Calculated properties

crystal & space group & case & theory & result \\
\hline
tetragonal YMgIn$_2$ & P4/mmm, No. 123 & - & r2SCAN meta-GGA & average Y Bader charge 1.38 e; average Mg Bader charge 1.31 e; average In Bader charge -1.35 e \\
monoclinic ordered Cd$_{0.25}$Hg$_{0.25}$Zn$_{0.5}$Te$_{0.25}$Se$_{0.75}$ & Cm, No. 8 & - & HSE06 hybrid DFT & crystallographic density D$_x$ 6.091 g/cm³; average nearest-neighbour interatomic distance 2.546 Å; cell length a 15.82 Å; lattice constant b 4.263 Å; unit cell dimension c 7.392 Å; cell angle beta (conventional cell) 117.8 ° \\
orthorhombic CrVO4 & Cmcm & - & r2SCAN+U & temperature derivative of thermal pressure in the a direction at room temperature 1.7 MPa/K; thermal pressure coefficient along the b axis at room temperature 1.2 MPa/K; temperature derivative of thermal pressure in the c direction at room temperature 1.5 MPa/K \\
orthorhombic ordered Sn$_{0.25}$Ge$_{0.75}$Te & Pmmm, No. 47 & (100) surface plane, terminated by a half layer of Ge$_2$Te$_2$, with SnGeTe$_2$ beneath & r2SCAN+rVV10 & perpendicular relaxation of the outermost germanium atoms away from the slab's central plane -0.38 Å; perpendicular relaxation of the outermost tellurium atoms away from the slab's central plane 0.01 Å \\